r2SCAN+U gives LiMnWCl6 [R3] a cell volume V (hexagonal axes, 27 atoms) of 618.0 Å³.